Compound  Space group  Functional  Result
RbPt3B2  P6/mmm  r2SCAN  cell volume 90.54 Å³; number of formula units Z 1
WMo₃N₄  #164  MACE-MPA-0 (machine-learned potential)  unit cell volume 79.46 Å³; number of formula units Z 1; volume per atom 9.933 Å³
TaCuGa  Cmcm  r2SCAN  unit-cell volume 340.1 Å³; number of formula units Z 8
Cs₂TlCd₂Br₇  #139  r2SCAN+rVV10  volume of the conventional unit cell (24 atoms) 838.8 Å³
CsErZnSe₃  #63  vdW-DF2  unit cell volume 780.7 Å³; number of formula units Z 4
TiTa₂Ir  #131  LDA  unit cell volume 127.8 Å³; number of atoms in the cell 8
silver niobate  #12  PBEsol  volume of the conventional unit cell 257.9 Å³; number of formula units Z 4
BaZn₇O₈  #156  HSE06  unit cell volume (16 atoms) 211.2 Å³